Y<sub>2</sub>RhSe (Cmcm) by r²SCAN => states at the Fermi level per eV per atom of its element (Y 4d) 0.81, states at the Fermi level per eV per atom of its element (Rh 4d) 0.36, states at the Fermi level per eV per atom of its element (Se 4p) 0.085
Y<sub>7</sub>Sc (Fm-3m) by r²SCAN => states at the Fermi level per eV per atom of its element (Y 4d) 1.12, states at the Fermi level per eV per atom of its element (Sc 3d) 1.02
MnCoSb (P4/nmm) by r²SCAN => states at the Fermi level per eV per atom of its element (Mn 3d) 0.18, states at the Fermi level per eV per atom of its element (Co 3d) 0.39, states at the Fermi level per eV per atom of its element (Sb 5s) 0.032, states at the Fermi level per eV per atom of its element (Sb 5p) 0.32
Nb<sub>3</sub>W<sub>2</sub>Mo<sub>2</sub> (R-3m) by r²SCAN => states at the Fermi level per eV per atom of its element (Nb 4d) 0.41, states at the Fermi level per eV per atom of its element (W 5d) 0.35, states at the Fermi level per eV per atom of its element (Mo 4d) 0.33
Ce<sub>6</sub>Os<sub>2</sub>Pb (C2/m) by r²SCAN => states at the Fermi level per eV per atom of its element (Ce 5d) 0.55, states at the Fermi level per eV per atom of its element (Ce 4f) 1.79, states at the Fermi level per eV per atom of its element (Os 5d) 0.20, states at the Fermi level per eV per atom of its element (Pb 6s) 0.022, states at the Fermi level per eV per atom of its element (Pb 6p) 0.20
LaRuIn<sub>5</sub> (P4/mmm) by r²SCAN => states at the Fermi level per eV per atom of its element (La 5d) 0.41, states at the Fermi level per eV per atom of its element (La 4f) 0.084, states at the Fermi level per eV per atom of its element (Ru 4d) 0.74, states at the Fermi level per eV per atom of its element (In 5s) 0.028, states at the Fermi level per eV per atom of its element (In 5p) 0.22
Pd<sub>8</sub>AuSe<sub>2</sub> (Cm) by r²SCAN => states at the Fermi level per eV per atom of its element (Pd 4d) 0.53, states at the Fermi level per eV per atom of its element (Au 5d) 0.21, states at the Fermi level per eV per atom of its element (Se 4p) 0.59
LaSnGe (Cmcm) by r²SCAN => states at the Fermi level per eV per atom of its element (La 5d) 0.55, states at the Fermi level per eV per atom of its element (La 4f) 0.070, states at the Fermi level per eV per atom of its element (Sn 5s) 0.034, states at the Fermi level per eV per atom of its element (Sn 5p) 0.50, states at the Fermi level per eV per atom of its element (Ge 4s) 0.008, states at the Fermi level per eV per atom of its element (Ge 4p) 0.19
Ni10HoSi2 (P4/nmm) by r²SCAN => states at the Fermi level per eV per atom of its element (Ho 5d) 0.19, states at the Fermi level per eV per atom of its element (Ni 3d) 0.82, states at the Fermi level per eV per atom of its element (Si 3p) 0.23
BaMgAu<sub>2</sub>Al (I-4m2) by r²SCAN => states at the Fermi level per eV per atom of its element (Ba 5d) 0.59, states at the Fermi level per eV per atom of its element (Au 5d) 0.080, states at the Fermi level per eV per atom of its element (Al 3p) 0.87
ScRhAgAu (Pmmm) by r²SCAN => states at the Fermi level per eV per atom of its element (Sc 3d) 0.11, states at the Fermi level per eV per atom of its element (Rh 4d) 0.050, states at the Fermi level per eV per atom of its element (Ag 4d) 0.026, states at the Fermi level per eV per atom of its element (Au 5d) 0.021
La<sub>2</sub>PdZn<sub>3</sub>Ge<sub>4</sub> (P-4m2) by r²SCAN => states at the Fermi level per eV per atom of its element (La 5d) 0.43, states at the Fermi level per eV per atom of its element (La 4f) 0.097, states at the Fermi level per eV per atom of its element (Pd 4d) 0.25, states at the Fermi level per eV per atom of its element (Zn 3d) 0.014, states at the Fermi level per eV per atom of its element (Ge 4s) 0.044, states at the Fermi level per eV per atom of its element (Ge 4p) 0.32